Computed values

Within r2SCAN, Hf2Ni9Zn [P4/mmm] is found to have an energy of formation of -0.36 eV per atom.
SrCuInS3 [P21/m] was studied in r2SCAN, where its field gradient Vzz (Sr) equals 1.88 ×10²¹ V/m², its field gradient's asymmetry (Sr) equals 0.98, its quadrupole coupling size (Sr) equals 13.8 MHz, its highest NQR line (Sr) equals 2.12 MHz, its field gradient Vzz (Cu) equals 1.12 ×10²¹ V/m² and its field gradient's asymmetry (Cu) equals 0.80.